Within DFT-PBEsol, Al2GaGeRhSc3Sn in #46 is found to have a volume of the unit cell (36 atoms) of 646.2 Å³. Within rev-vdW-DF2, AgPS in #62 is found to have a volume of the unit cell (12 atoms) of 249.6 Å³. Within DFT-HSE06, FeGa5 in #140 (remark: doubtful) is found to have a volume of the unit cell (24 atoms) of 404.7 Å³. InNi2Sb in #187 was studied in BLYP, where its volume of the unit cell equals 75.23 Å³ and its number of atoms in the cell equals 4. Within DFT-PBEsol, Hf3Ta3ZrV2 in R3 is found to have a volume of the unit cell (hexagonal axes, 27 atoms) of 494.3 Å³ and a volume per atom of 18.31 Å³. Within DFT (LDA), Pb4S2Te3Zn in #160 is found to have a volume of the unit cell (hexagonal axes) of 1035 Å³, a number of formula units Z of 3 and a volume per atom of 34.50 Å³. Within rMS-RPBEl, PtW8 in #139 is found to have a volume of the unit cell (Z = 2) of 284.6 Å³. Within MACE-MPA-0 (machine-learned potential), Ag2BC2 in #139 (remark: doubtful: it relaxed to a cell whose proportions differ from the given one's by over 8%) is found to have a volume of the unit cell (Z = 2) of 120.4 Å³. Within rev-vdW-DF2, CdCl3H3S in #6 is found to have a volume of the unit cell (Z = 1) of 143.8 Å³. Nb3Co2PtSi3 in P3m1 was studied in DFT-r2SCAN, where its volume of the unit cell (9 atoms) equals 142.9 Å³. dissakisite Al2CaHLaMgO13Si3 was studied in DFT-r2SCAN, where its volume of the unit cell (Z = 2) equals 465.5 Å³. Within PBEsol+D3, CuAu-ordered AlCuSe2 is found to have a volume of the unit cell of 83.36 Å³ and a number of atoms in the cell of 4. O2Ti in #12 was studied in DFT-r2SCAN, where its volume of the unit cell (36 atoms) equals 422.3 Å³ and its volume per atom equals 11.73 Å³. Within DFT-r2SCAN, Mg11S16TiZn4 in #139 is found to have a volume of the unit cell (Z = 2) of 1107 Å³. Within r2SCAN+rVV10, LaInBi2 in P4/mmm is found to have a volume of the unit cell (4 atoms) of 118.3 Å³ and a volume per atom of 29.57 Å³. K2SiCl6 in Fm-3m was studied in PET-OMat-S (machine-learned potential), where its volume of the unit cell equals 968.5 Å³ and its number of atoms in the cell equals 36.